Simulation summary

rev-vdW-DF2 gives CuAsO4 [C2/m] a cell volume of 131.9 Å³ and a number of formula units Z of 2.

PET-OMat-S (machine-learned potential) gives Y2CoNiIn4 [Amm2] a conventional cell volume (16 atoms) of 335.5 Å³.

PBE predicts that AlIn₂N₆Sc₂Y [Cm] has a cell volume V (48 atoms) of 713.1 Å³.

r2SCAN predicts that PbGe10C3 [Imm2] has a unit-cell volume (Z = 2) of 550.8 Å³.